Calculated properties

Q: What does DFT-PBEsol give for HfRu3Sc2 (P4/mmm)?
A: The in-plane ρ0 × λ (⊥ c) is 8.123 10⁻¹⁶ Ω m², the bulk resistivity × MFP, c direction is 8.641 10⁻¹⁶ Ω m², the polycrystalline Poisson's ratio ν (Hill average) is 0.305, the vL (polycrystal) is 5.319 km s⁻¹, the transverse elastic wave velocity in the polycrystal is 2.816 km s⁻¹ and the θD^el is 371.1 K.

Task: estimate the r2SCAN+rVV10 result for a Bi2O2Sr5(102) slab (P4/mmm) (top layer a half-occupied layer of Sr, then Sr and Sr).
Answer: Sr surface-atom displacement along the outward normal, referenced to the slab center -0.31 Å